Calculated properties

With PBEsol, from the elastic constants, we obtain for SrNi2GeP (P4/nmm) a vL (polycrystal) of 4.86 km s⁻¹, a vt (polycrystal) of 2.83 km s⁻¹ and an elastic Debye temperature of 363 K.
Calculations on RbGeH3 (R3m) with r2SCAN, from the elastic constants yield a vL (polycrystal) of 2.22 km s⁻¹ and a vt (polycrystal) of 0.93 km s⁻¹.